DFT results

Formula & Space group & System & Theory & Remark & ΔHf (EF = E_VBM + Eg/2) [eV] \\
\hline
Li4GeO4 & Cmcm & Ge on Li's site, site 8e at 0.16 0 0, in the growth that favours it most & r²SCAN with HSE06 band edges & further charges may be stable & 2.71 \\
ZrInCuSe3 & Cmcm, #63 & Zr-site Co, in the growth environment that most promotes this defect & r²SCAN with HSE06 band edges & further charges may be stable & 1.16 \\
Ag2BeGeSe4 & I-4 & Be on Ge's site, in the growth that favours it most & r²SCAN with HSE06 band edges & further charges may be stable & 0.96 \\
AuCuSe4 & P21/m, #11 & Se-site As, Wyckoff 2e, fractional coordinates (0.57, 0.25, 0.63), defect formation energy minimized over allowed chemical potentials & r²SCAN with HSE06 band edges & - & 0.92 \\
ZnCdGe2P4 & I-4, #82 & Ge-site Al, 2d position, fractional coordinates 0, 0.5, 0.75, optimal growth conditions for forming this defect & r²SCAN with HSE06 band edges & - & 0.03 \\
ErBi2O4Cl & P4/mmm & Bi vacancy, in the growth that favours it most & r²SCAN with HSE06 band edges & further charges may be stable & 3.77 \\
orthorhombic Ca2Si & Pnma & interstitial Li, in the growth that favours it most & r²SCAN with HSE06 band edges & - & 0.74 \\
GaNdBaO4 & P212121, #19 & Nd-site Zr, in the growth environment that most promotes this defect & r²SCAN with HSE06 band edges & - & 1.39 \\
K2Te & Fm-3m, #225 & interstitial H atom, in the growth environment that most promotes this defect & r²SCAN+rVV10 with HSE06 band edges & - & 1.92 \\
delafossite GaCuO2 & R-3m, #166 & O-site Cl, in the growth environment that most promotes this defect & r²SCAN with HSE06 band edges & - & 3.42 \\
SrMg2Bi2 & P-3m1 & O on Bi's site, in the growth that favours it most & r²SCAN+rVV10 with HSE06 band edges & - & 2.75 \\
trigonal Se & P3121, #152 & P at a substitutional site, in the growth environment that most promotes this defect & r²SCAN+rVV10 with HSE06 band edges & - & 0.75 \\